Computed values

compound & symmetry & functional & result \\
\hline
monoclinic double perovskite barium neodymium niobate & C2/m & r2SCAN meta-GGA & distance between the nearest niobium and oxygen atoms 2.00 Å; distance between the nearest neodymium and oxygen atoms 2.35 Å; distance between the nearest barium and oxygen atoms 2.70 Å \\
LaNiSb (lanthanum nickel antimonide) & I4$_{1}$md & r2SCAN meta-GGA & distance between the nearest nickel and antimony atoms 2.51 Å; distance between the nearest lanthanum and antimony atoms 3.32 Å \\